First-principles data

Crystal; Space group; Method; Remark; Result
Ca4Au3Bi; R-3m; PET-OMat-S (machine-learned potential); -; "unit cell volume (hexagonal axes) 624.6 Å³; number of formula units Z 3; volume per atom 26.03 Å³"
HfTiWVO8; No. 6; MACE-MPA-0 (machine-learned potential); -; unit cell volume (Z = 1) 230.2 Å³
LaYCF; No. 166; r2SCAN; -; "conventional cell volume (hexagonal axes) 472.3 Å³; number of formula units Z 6; volume per atom 19.68 Å³"
intermetallic AuAl; No. 11; PET-OMAD-S (machine-learned potential); doubtful: it relaxed to a cell whose proportions differ from the given one's by over 8%; "cell volume V 136.0 Å³; number of atoms in the cell 8; volume per atom 17.00 Å³"
sodium gold bismuth phosphide Na4Au2BiP; No. 38; r2SCAN; -; "volume of the unit cell 386.4 Å³; number of formula units Z 2; volume per atom 24.15 Å³"
BaSi2; P4332; LDA; -; "conventional cell volume 289.7 Å³; number of atoms in the cell 12"
C5FeO5; No. 15; HSE06+D3; -; "unit cell volume 699.3 Å³; number of atoms in the cell 44"
alpha-germanium selenide; No. 62; rev-vdW-DF2; -; conventional cell volume (8 atoms) 188.7 Å³